First-principles data

* MgVF6 (C2): r2SCAN+U electron mass (along c) 6.3 m_e, electron mass (along a) 47 m_e